{"formula": "TaN(100) [Fm-3m]/MgO2H2(0001) [P-3m1] stack", "xc": "r²SCAN+rVV10", "shortest interfacial contact distance [Å]": 1.95, "interface dipole potential [eV]": 1.33}
{"formula": "intermetallic YCu4Sn", "sg": "No. 216", "xc": "r²SCAN", "remark": "elastically unstable", "stiffness matrix element C11 [GPa]": 68.8, "stiffness matrix element C12 [GPa]": 126, "stiffness matrix element C44 [GPa]": 34.1}
{"formula": "BiMnIrO6", "sg": "P42nm", "case": "at 600 K", "xc": "r²SCAN+U", "remark": "metallic, and in good metals electrons carry most of the heat; the lattice part leaves out scattering by electrons, so may be too high", "κL [W m⁻¹ K⁻¹]": 2.0, "monoisotopic lattice thermal conductivity [W m⁻¹ K⁻¹]": 2.0, "lattice thermal conductivity at a grain size of 100 nm [W m⁻¹ K⁻¹]": 1.8, "lattice component of thermal diffusivity [mm²/s]": 0.60, "CV per unit volume [MJ/(m³ K)]": 3.28, "heat-capacity-weighted relative anharmonic linewidth (% of phonon frequency)": 5.3}
{"formula": "ordered zinc-blende Si0.5Ge0.5", "case": "interstitial cobalt (Co(i)) diffusion, charge state +1, unpaired electrons: 2", "xc": "r²SCAN", "3D migration barrier [eV]": 0.72}
{"formula": "Au3GaBi2", "sg": "Imm2", "xc": "r²SCAN", "PDOS(EF) of gold 5d orbitals per eV per atom of Au": 0.094, "PDOS(EF) of gallium 4s orbitals per eV per atom of Ga": 0.14, "PDOS(EF) of gallium 4p orbitals per eV per atom of Ga": 0.35, "PDOS(EF) of bismuth 6s orbitals per eV per atom of Bi": 0.028, "PDOS(EF) of bismuth 6p orbitals per eV per atom of Bi": 0.54}
{"formula": "intermetallic Ni4RhPt", "sg": "No. 123", "xc": "r²SCAN", "average volume per atom [Å³ per atom]": 12.1}
{"formula": "rubidium nickel gold oxide (Rb2NiAuO4)", "sg": "No. 8", "xc": "r²SCAN+U shifted to the HSE06 gap", "index of refraction for b-polarized light (589 nm)": 1.60, "n (λ = 589 nm, E at 9° to a)": 1.94, "refractive index at 589 nm approximately along c*": 2.23}
{"formula": "UHSI", "sg": "No. 160", "xc": "r²SCAN+rVV10", "enthalpy of formation [eV atom⁻¹]": -1.18}
{"formula": "magnesium vanadium bromide (MgV2Br6)", "sg": "No. 12", "xc": "r²SCAN+U+rVV10", "net spin moment [μ_B/atom]": 0.00}
{"formula": "(1 1 0) BaSr3Sb2O surface", "sg": "No. 107", "xc": "r²SCAN+rVV10", "specific surface energy [J m-2]": 0.74}
{"formula": "silver tin fluoride (Ag3SnF7)", "sg": "No. 8", "xc": "r²SCAN", "Fröhlich coupling constant α for electrons": 3.75, "electron polaron binding energy [meV]": 115, "electron-polaron mass m_pol [m₀]": 1.1, "Fröhlich α (holes)": 21.2, "mean longitudinal optical phonon energy [meV]": 29}
{"formula": "intermetallic Y3Ni2Sn7", "sg": "No. 65", "xc": "r²SCAN", "absorption cross section per unit volume of a small sphere in water from 400 to 700 nm [μm²/μm³]": 14, "absorption cross section per unit volume of a small sphere in water from 700 to 1350 nm [μm²/μm³]": 4.1}
{"formula": "(0 0 1) intermetallic Ti5Nb2 surface", "sg": "No. 15", "case": "8.0 Å film", "xc": "PBEsol", "WF [eV]": 3.53}
{"formula": "mercury indium uranium chloride (HgInUCl6)", "sg": "No. 163", "xc": "r²SCAN+rVV10", "number of 5f electrons per uranium atom in filled states": 2.7, "band center ε_5f − E_VBM of occupied U states [eV]": -1.95, "number of 3p electrons per chlorine atom in filled states": 5.2, "band center ε_3p − E_VBM of occupied Cl states [eV]": -3.31}
{"formula": "chromium boride (Cr6B)", "sg": "No. 137", "xc": "r²SCAN", "net spin moment [μ_B/atom]": 0.00}
{"formula": "tantalum molybdenum silicide (Ta2MoSi2)", "sg": "No. 127", "xc": "r²SCAN", "electric field gradient Vzz at Ta [×10²¹ V/m²]": -2.58, "(Vxx − Vyy)/Vzz at the Ta site": 0.73, "magnitude of e²qQ/h at the Ta site [MHz]": 198, "frequency of the uppermost Ta NQR line [MHz]": 40.0, "electric field gradient Vzz at Mo [×10²¹ V/m²]": 3.96, "(Vxx − Vyy)/Vzz at the Mo site": 0.00}
{"formula": "(1 1 0) Co21Ge2B6 surface", "sg": "No. 225", "case": "terminated by 5 Co over 2 B", "xc": "r²SCAN", "WF [eV]": 4.79}
{"formula": "NaCaSiO3(OH)", "sg": "No. 4", "case": "Li(Ca) defect", "xc": "HSE06", "remark": "further charges may be stable", "(0/1−) thermodynamic transition level above the valence band edge [eV]": 1.01, "(0/1−) thermodynamic transition level below the conduction band edge [eV]": 5.29}
{"formula": "arsenopyrite-type FeAsSe", "case": "hole transport", "xc": "r²SCAN+SOC", "remark": "The undoped crystal's own electrons and holes change the coefficient by 10 μV/K or more up to 10¹⁹ per cm³ at 600 K and up to 10²⁰ at 900 K, and the second set's often at heavier doping and lower temperature too. Those values, of which some even have their sign reversed, hang on the gap, and on giving electrons and holes the same relaxation time. r2SCAN usually makes a gap too narrow", "Seebeck coefficient α for a doping density of 1e+18/cm³ at 300 K [μV/K]": 668, "Seebeck coefficient α for a doping density of 1e+19/cm³ at 300 K [μV/K]": 471, "Seebeck coefficient α for a doping density of 1e+20/cm³ at 300 K [μV/K]": 278, "Seebeck coefficient α for a doping density of 1e+21/cm³ at 300 K [μV/K]": 132}
{"formula": "ZrSnGeSiO8", "sg": "No. 6", "xc": "PBEsol", "remark": "doubtful: the cell and its end members may not have kept one structure", "excess enthalpy over a mechanical mixture of P2/m Sn2GeSiO8 and P2/m Zr2GeSiO8 [meV per atom]": -0.520}
{"formula": "Li2FeV(P2O7)2", "sg": "No. 1", "xc": "r²SCAN+U", "E_VBM − E_VBM(opposite spin) [eV]": 1.61, "spin splitting between the conduction band edges [eV]": 1.63}
{"formula": "molybdenum iridium silicide (MoIrSi)", "sg": "No. 62", "xc": "r²SCAN", "average volume per atom [Å³ per atom]": 14.2}
{"formula": "actinium scandium indium oxide (Ac2ScInO6)", "sg": "No. 14", "xc": "r²SCAN", "electric field gradient Vzz at Sc [×10²¹ V/m²]": 0.45, "(Vxx − Vyy)/Vzz at the Sc site": 0.91, "magnitude of e²qQ/h at the Sc site [MHz]": 2.41, "frequency of the uppermost Sc NQR line [MHz]": 0.469, "electric field gradient Vzz at In [×10²¹ V/m²]": 1.20, "(Vxx − Vyy)/Vzz at the In site": 0.70}
{"formula": "LiIn", "sg": "Fd-3m", "xc": "r²SCAN0", "enthalpy of formation [eV atom⁻¹]": -0.42}